Simulation summary

r²SCAN run on LuCuO3 (No. 62), at 600 K finished: frequency below which heat is carried (50%) = 67 cm-1, frequency below which heat is carried (90%) = 323 cm-1